Simulation summary

| compound | space group | case | method | remark | result |
|---|---|---|---|---|---|
| AgIrEuH$_{6}$ | F-43m, No. 216 | - | DFT (r2SCAN) | - | isochoric heat capacity (50 K) 48.6 J/(mol K); isochoric heat capacity (100 K) 71.1 J/(mol K); isochoric heat capacity (200 K) 95.4 J/(mol K); isochoric heat capacity (298 K) 117.0 J/(mol K); isochoric heat capacity (600 K) 164.7 J/(mol K); isochoric heat capacity (1000 K) 194.4 J/(mol K) |
| CuLa$_{2}$SiN | P2$_{1}$/m, No. 11 | - | DFT (r2SCAN) | - | energy above hull 92 meV/atom; cohesive energy 5.16 eV/atom; states at Fermi level 0.37 per eV per atom; unenhanced Sommerfeld coefficient 4.30 mJ/(mol K²); density 6.04 g/cm³ |
| InAu$_{3}$Pd$_{2}$ | Fddd, No. 70 | - | DFT (r2SCAN) | - | energy above hull 44 meV/atom; cohesive energy 3.75 eV/atom; states at Fermi level 0.30 per eV per atom; unenhanced Sommerfeld coefficient 4.32 mJ/(mol K²); density 14.98 g/cm³; formation energy with spin-orbit coupling -0.278 eV/atom |
| IrRu$_{4}$V$_{5}$ | P4/mmm, No. 123 | - | PBEsol+DMFT | - | electronic heat capacity coefficient γ 43.16 mJ/(mol K²) |
| Ga$_{2}$RuHf$_{3}$ | P4/mmm, No. 123 | - | PBEsol+DMFT | - | electronic heat capacity coefficient γ 10.230 mJ/(mol K²) |
| amorphous aluminum titanium oxide (Ti/(Al+Ti) = 0.5) | - | - | r2SCAN+rVV10 | a learned potential made the glass | vibrational entropy at 300 K 1.77 k_B per atom; zero-point energy 82.8 meV/atom |
| NiTaGe | Pnma, No. 62 | - | PBEsol+DMFT | - | electronic heat capacity coefficient γ 3.477 mJ/(mol K²) |
| CuRhNiSr | R3m, No. 160 | - | DFT (r2SCAN) | - | energy above hull 38 meV/atom; cohesive energy 4.06 eV/atom; states at Fermi level 0.59 per eV per atom; unenhanced Sommerfeld coefficient 5.52 mJ/(mol K²); density 6.61 g/cm³ |
| AlZn$_{5}$Pd$_{4}$ | C2/m, No. 12 | - | DFT (r2SCAN) | - | energy above hull 48 meV/atom; cohesive energy 3.26 eV/atom; states at Fermi level 0.28 per eV per atom; unenhanced Sommerfeld coefficient 6.5 mJ/(mol K²); density 9.23 g/cm³ |
| WGa$_{2}$MnO$_{8}$ | Cmmm, No. 65 | - | r2SCAN+U | - | isochoric heat capacity (50 K) 24 J/(mol K); isochoric heat capacity (100 K) 76 J/(mol K); isochoric heat capacity (200 K) 166 J/(mol K); isochoric heat capacity (298 K) 217 J/(mol K); isochoric heat capacity (600 K) 274 J/(mol K); isochoric heat capacity (1000 K) 289 J/(mol K) |
| AuNi$_{2}$Fe | Pmmm, No. 47 | - | DFT (r2SCAN) | - | energy above hull 78 meV/atom; cohesive energy 4.36 eV/atom; states at Fermi level 0.48 per eV per atom; unenhanced Sommerfeld coefficient 4.52 mJ/(mol K²); density 12.07 g/cm³; formation energy with spin-orbit coupling -0.024 eV/atom |
| ZnBi$_{2}$O$_{6}$ | P-31m, No. 162 | - | DFT (r2SCAN) | - | vibrational entropy (50 K) 20.7 J/(mol K); vibrational entropy (100 K) 60.3 J/(mol K); vibrational entropy (200 K) 137.7 J/(mol K); vibrational entropy (298 K) 203.4 J/(mol K); vibrational entropy (600 K) 342.0 J/(mol K); vibrational entropy (1000 K) 451.8 J/(mol K) |
| hafnon (HfSiO$_{4}$) | - | - | harmonic phonons in HSE06 (as a correction to r2SCAN's) | - | ratio of the lowest phonon gap's upper edge to its lower (1 if there is no gap) by HSE06 1.02; zero-point energy by HSE06 88.6 meV per atom; vibrational entropy at 298 K by HSE06 90.0 J/(mol K); harmonic heat capacity at 298 K by HSE06 99.0 J/(mol K) |
| HfCoSi | Pnma | +5.4% shear strain between [001] and [100] | PBEsol+DMFT | - | electronic heat capacity coefficient γ 6.225 mJ/(mol K²) |
| AgCuF6 | R-3 | - | DFT (r2SCAN) | - | isochoric heat capacity (50 K) 28.8 J/(mol K); isochoric heat capacity (100 K) 80.0 J/(mol K); isochoric heat capacity (200 K) 141.6 J/(mol K); isochoric heat capacity (298 K) 168.0 J/(mol K); isochoric heat capacity (600 K) 190.4 J/(mol K); isochoric heat capacity (1000 K) 196.0 J/(mol K) |
| TaW2Ti | Imm2 | - | PBEsol+DMFT | - | electronic heat capacity coefficient γ 8.692 mJ/(mol K²) |